Computed values

We ran r2SCAN on Co3Ga2B2 (space group Cmmm) and found that its conventional cell volume (Z = 2) is 136.2 Å³. When NbPtGa (space group F-43m) is calculated with SCAN, the unit cell volume (12 atoms) is 213.4 Å³. We ran LDA on Pr2FeAl4Si2 (space group I4/mmm) and found that its unit cell volume (Z = 2) is 333.5 Å³. When rhombohedral AlLaO3 is calculated with PBEsol, the conventional cell volume (hexagonal axes, Z = 6) is 323.7 Å³ and the volume per atom is 10.79 Å³. We ran PBE on In2AsSb (space group P3m1) and found that its cell volume is 132.0 Å³ and its number of formula units Z is 1. We ran PBE on δ-Al3Ni2 (space group P-3m1) and found that its unit cell volume is 69.41 Å³ and its number of formula units Z is 1. When La2PdCuO6 (space group R-3) is calculated with PBEsol, the unit-cell volume (hexagonal axes, Z = 3) is 358.8 Å³ and the volume per atom is 11.96 Å³. When Ti2VC3 (space group P6_3/mmc) is calculated with r2SCAN, the cell volume is 116.4 Å³ and the number of atoms in the cell is 12. We ran PET-OMAD-S (machine-learned potential) on B2 AgCd and found that its unit-cell volume (Z = 1) is 36.20 Å³. When AcN (space group P63mc) is calculated with PET-OMat-S (machine-learned potential), the unit-cell volume is 100.6 Å³ and the number of atoms in the cell is 4. We ran r2SCAN on Cu2AuGe (space group Pmma) and found that its unit-cell volume is 1260 Å³, its number of formula units Z is 20 and its volume per atom is 15.75 Å³. We ran r2SCAN on Sc2ZrPd5 (space group Pbam) and found that its unit cell volume is 274.4 Å³ and its number of formula units Z is 2. When Li2B2S5 (space group Cmcm) is calculated with r2SCAN, the volume of the unit cell is 714.2 Å³ and the number of atoms in the cell is 36. When SiO2 (space group I41/amd) is calculated with PBE+D3, the cell volume V (Z = 4) is 105.6 Å³. We ran PBE on ZrOS (space group P213) and found that its unit cell volume (Z = 4) is 190.0 Å³. When Sr(NO3)2 (strontium nitrate) (space group Pa-3) is calculated with r²SCAN+rVV10, the cell volume V is 456.1 Å³ and the number of formula units Z is 4. When ScSBr (space group R3m) is calculated with HSE06+D3, the volume of the unit cell (hexagonal axes, Z = 3) is 215.7 Å³ and the volume per atom is 23.97 Å³. We ran r²SCAN+U on CuBe2CoO4 (space group P6_3/mmc) and found that its volume of the conventional unit cell is 132.8 Å³ and its number of formula units Z is 2. We ran GFN1-xTB (tight binding) on In3GaPAs3 (space group R3m) and found that its volume of the conventional unit cell (hexagonal axes) is 628.9 Å³ and its number of formula units Z is 3. When Zr3Ti4 (space group P6_3/m) is calculated with r2SCAN, the cell volume is 279.0 Å³ and the number of formula units Z is 2. When InAlP2 (space group Pmc2_1) is calculated with r2SCAN, the volume of the conventional unit cell is 367.5 Å³ and the number of formula units Z is 4. We ran PBE on Hg2Zn3S3Se2 (space group R3m) and found that its unit cell volume (hexagonal axes) is 724.0 Å³ and its number of formula units Z is 3. When Al2AsPO8 (space group I-4) is calculated with PBE, the cell volume V (Z = 4) is 791.4 Å³. When Hg4S3Se (space group Pm) is calculated with HISS, the unit cell volume is 209.6 Å³, the number of atoms in the cell is 8 and the volume per atom is 26.20 Å³. We ran PBEsol on Ti4MoTe4 (space group I4/m) and found that its conventional cell volume (18 atoms) is 368.3 Å³. When NbICl (space group F-43m) is calculated with HSE06+D3, the unit cell volume is 1121 Å³ and the number of atoms in the cell is 48. We ran r²SCAN+rVV10 on Ca2CrCl6 (space group P-1) and found that its cell volume V is 230.8 Å³, its number of formula units Z is 1 and its volume per atom is 25.65 Å³. We ran HSE06 on Ga4Al3P4As3 (space group Imm2) and found that its conventional cell volume is 601.8 Å³ and its number of atoms in the cell is 28. When CsTlSnCl6 (space group P312) is calculated with r²SCAN+rVV10, the volume of the unit cell (Z = 1) is 328.9 Å³ and the volume per atom is 36.55 Å³. When Na4SeSO8 (space group F222) is calculated with r2SCAN, the unit-cell volume (56 atoms) is 736.7 Å³. We ran PBEsol on hcp cadmium metal and found that its conventional cell volume (2 atoms) is 42.01 Å³. When GeSiO4 (space group Cmmm) is calculated with r²SCAN+rVV10, the unit-cell volume is 102.0 Å³ and the number of formula units Z is 2.